CaTi3N4 (R-3m) | r2SCAN with the coupling to phonons | Sommerfeld constant γ from r2SCAN: 6.97 mJ/(mol K²)
TiGeSi (Cmcm) | r2SCAN with the coupling to phonons | Sommerfeld constant γ from r2SCAN: 1.96 mJ/(mol K²)